First-principles data

At the r2SCAN meta-GGA level, Ag2CO3 [P21/m] (+1% uniaxial strain along [001]) shows a strain energy per atom of 0.098 meV atom⁻¹ and a σ_uniaxial (tensile > 0) of 0.352 GPa.

At the r2SCAN meta-GGA level, ordered In₀.₂Al₀.₈P [R3m] ((0001) biaxial strain, ε = +0.5%) shows a strain energy per atom of 0.621 meV atom⁻¹ and a ⟨σ∥⟩ (tension positive) of 0.931 GPa.

At the r2SCAN meta-GGA level, HfSnO₄ [Cmmm] (-2.25% (100) biaxial strain, out-of-plane dimension fixed) shows a strain energy per atom of 25.98 meV atom⁻¹ and a ⟨σ∥⟩ (tension positive) of -15.41 GPa.

According to DFT-LDA, InSiTe₃ [P3̄1m] ((0001) biaxial strain, ε = +0.8%) has a strain energy per atom of 1.082 meV atom⁻¹ and a ⟨σ∥⟩ (tension positive) of 0.744 GPa.

At the rigid-ion Morse (force field) level, alpha-quartz germanium dioxide (shear strain of +2.25% between the [11̄00] and [112̄0] directions) shows a strain energy per atom of 0.797 meV atom⁻¹ and a shearing stress (τ) of 0.686 GPa.

According to DFT-LDA, beta-lead dioxide ((110) biaxial strain, ε = -0.5%) has a strain energy per atom of 1.049 meV atom⁻¹ and a ⟨σ∥⟩ (tension positive) of -2.027 GPa.

According to SevenNet-l3i5+D3(BJ) (machine-learned potential), Au₂GeSe₃ [Cmc2₁] ((100) biaxial strain, ε = +1.5%) has a strain energy per atom of 1.365 meV atom⁻¹ and a ⟨σ∥⟩ (tension positive) of 0.592 GPa.

At the MS2 level, Al₂CS [P4̄m2] (shear strain of +6.75% between the [001] and [110] directions) shows a strain energy per atom of 19.30 meV atom⁻¹ and a shearing stress (τ) of 6.064 GPa.

According to HSE06 hybrid DFT, Ba₂Tl₂O₅ [Ima2] ((001) biaxial strain, ε = +1.2%) has a strain energy per atom of 2.404 meV atom⁻¹ and a ⟨σ∥⟩ (tension positive) of 1.745 GPa.

At the rVV10 level, ordered MoS₀.₅SeTe₀.₅ [R3m] ((0001) biaxial strain, ε = -2.4%) shows a strain energy per atom of 15.54 meV atom⁻¹ and a ⟨σ∥⟩ (tension positive) of -4.963 GPa.

At the GFN1-xTB (tight binding) level, δ-titanium nitride ((001) biaxial strain, ε = +0.5%) shows a strain energy per atom of 0.729 meV atom⁻¹ and a ⟨σ∥⟩ (tension positive) of 1.931 GPa.

At the DFT (PBEsol) level, CaN₆ [Fddd] ((100) biaxial strain, ε = -3.6%) shows a strain energy per atom of 9.474 meV atom⁻¹ and a ⟨σ∥⟩ (tension positive) of -3.155 GPa.

According to DFT (PBEsol), MgHgSe2 [P-4m2] (+3.6% biaxial strain in the (001) plane) has a strain energy per atom of 8.355 meV atom⁻¹ and a ⟨σ∥⟩ (tension positive) of 1.334 GPa.

According to r2SCAN+D3(BJ), NbTiMoS₆ [P3m1] ((0001) biaxial strain, ε = +2%) has a strain energy per atom of 11.43 meV atom⁻¹ and a ⟨σ∥⟩ (tension positive) of 4.766 GPa.

At the PET-OMat-S (machine-learned potential) level, BaCu₂HfS₄ [I222] (uniaxial strain ε = -2.4% along [100]) shows a strain energy per atom of 2.578 meV atom⁻¹ and a σ_uniaxial (tensile > 0) of -1.418 GPa.

According to DFT-LDA, RbPBr₆ [C2/m] ((001) biaxial strain, ε = +1.5%) has a strain energy per atom of 0.854 meV atom⁻¹ and a ⟨σ∥⟩ (tension positive) of 0.295 GPa.

According to MACE-MPA-0 (machine-learned potential), ordered SrRu₂SiAs₀.₅P₀.₅ [Amm2] (uniaxial strain ε = -3% along [010]) has a strain energy per atom of 12.46 meV atom⁻¹ and a σ_uniaxial (tensile > 0) of -7.166 GPa.

According to DFT-LDA, 1T-tin disulfide ((0001) biaxial strain, ε = -1.5%) has a strain energy per atom of 4.904 meV atom⁻¹ and a ⟨σ∥⟩ (tension positive) of -2.447 GPa.

According to r2SCAN meta-GGA, Fe₅Si [P6̄2m] ((0001) biaxial strain, ε = -0.5%) (remark: doubtful) has a strain energy per atom of 0.563 meV atom⁻¹ and a ⟨σ∥⟩ (tension positive) of -1.939 GPa.

At the SevenNet-l3i5 (machine-learned potential) level, Zr₃O [P6₃22] ((0001) biaxial strain, ε = -0.5%) shows a strain energy per atom of 0.477 meV atom⁻¹ and a ⟨σ∥⟩ (tension positive) of -0.833 GPa.

According to PET-OMAD-S+D3(BJ) (machine-learned potential), ordered Ga₀.₅Al₀.₅Se₀.₅S₀.₅ [P3m1] ((0001) biaxial strain, ε = -3%) has a strain energy per atom of 16.22 meV atom⁻¹ and a ⟨σ∥⟩ (tension positive) of -4.231 GPa.

At the SevenNet-l3i5 (machine-learned potential) level, TiNbMo₃Al₃ [Pmm2] (shear strain of +4.5% between the [100] and [001] directions) shows a strain energy per atom of 7.417 meV atom⁻¹ and a shearing stress (τ) of 3.295 GPa.

According to BEEF-vdW, K₂InBiCl₆ [R3] (shear strain of +3.38% between the [112̄0] and [0001] directions) has a strain energy per atom of 0.687 meV atom⁻¹ and a shearing stress (τ) of 0.176 GPa.

According to DFT (PBEsol), Pb₄SnS₅ [R3̄m] (shear strain of +6.75% between the [112̄0] and [11̄00] directions) has a strain energy per atom of 12.70 meV atom⁻¹ and a shearing stress (τ) of 2.371 GPa.